Calculated properties

BaPdSn3 (space group I4mm); r2SCAN; shear elastic modulus: 28 GPa; E: 72 GPa